crystal  space group  method  colour CIELAB (L*)  colour CIELAB (a*)  colour CIELAB (b*)  colour CIELAB (C*)
La2Pd2Al  P4/mbm  DFT (r2SCAN)  77  5  5  7